[r2SCAN meta-GGA] HfNb3Ge (I4/mmm): unit-cell volume = 366.8 Å³, number of formula units Z = 4